Simulation summary

Meep, on r2SCAN predicts that NiBa3O5 (I4/mcm, #140) has a contrast of the reticle's dense line/space pattern of 99.4 % and a mask-induced best-focus difference between two pitches of 15.4 nm.